compound & space group & case & method & result \\
\hline
orthorhombic palladium disulfide (001) on a tetragonal tin dioxide (100) substrate & - & - & r²SCAN+rVV10 & work of separation per unit area 0.328 J/m²; shortest distance across the interface 2.78 Å; interface dipole (ID) -1.10 eV \\
LaMgRu$_{2}$Ge$_{2}$ & P4mm, no. 99 & - & r²SCAN & La 5d orbital occupancy per atom 2.2; La 5d-band center vs. E$_{F}$ (occupied states) -2.57 eV; La 4f orbital occupancy per atom 0.2; La 4f-band center vs. E$_{F}$ (occupied states) -1.80 eV; Ru 4d orbital occupancy per atom 7.6; Ru 4d-band center vs. E$_{F}$ (occupied states) -2.49 eV \\
La$_{2}$IrPd & Amm2, no. 38 & - & r²SCAN & mean Bader basin volume V$_{Bader}$ of La 22.1 Å³; mean Bader basin volume V$_{Bader}$ of Ir 28.7 Å³; mean Bader basin volume V$_{Bader}$ of Pd 25.5 Å³ \\
C$_{13}$H$_{7}$Cl$_{2}$FO$_{2}$ & P2$_{1}$, no. 4 & - & r²SCAN+rVV10 & hole effective mass along b 8.4 m₀ \\
In$_{5}$GaAs$_{3}$Sb$_{3}$ & Pmm2, no. 25 & +0.75% isotropic strain within the (100) plane & r²SCAN & computed E$_{g}$ 0.00 eV \\
silicon(110) contacted by lutetium monosilicide & - & - & r²SCAN & energy per unit interface area 0.901 J/m² \\
baddeleyite (ZrO$_{2}$) & - & defect pair of O-site C and Zr-site Ge & r²SCAN & metastable charge-state transition level (2−/−) referenced to the VBM 2.36 eV; metastable charge-state transition level (3−/2−) referenced to the VBM 4.23 eV \\
Y$_{3}$Cu$_{2}$Ag$_{3}$ & P$\bar{6}$2m, no. 189 & - & r²SCAN & spectral width of the hyperbolic regime 0.00 eV; mean interband ε″ (800–2500 nm) 44 \\
Cu8Ga7OsO16 & P1 & - & r²SCAN & crystallographic density D$_{x}$ 6.43 g/cc; energy above the convex hull of competing phases 230 meV atom⁻¹; cohesive energy per atom 4.46 eV per atom \\
distorted infinite-layer CaFeO$_{2}$ & - & - & r²SCAN & G-modulus 44 GPa; elastic modulus 115 GPa \\
TlSe-type TlInTe$_{2}$ & - & Tl 4f core-level photoemission, reference: thallium, in space group 194 & r²SCAN & core-level-to-VBM binding energy difference 118.02 eV; ΔBE 0.22 eV; core-level binding energy shift due to initial-state effects -0.65 eV; BE shift due to core-hole screening 0.87 eV \\
CoMnTeO6 & P42nm & - & r²SCAN+U & Curie transition temperature 124 K; mean-field estimate of the ordering temperature 162 K; Curie-Weiss temperature θ$_{CW}$ 158 K; bandwidth of spin-wave excitations 51 meV; spin-wave exchange stiffness D 70 meV Å²; exchange stiffness coefficient 1.8 pJ/m \\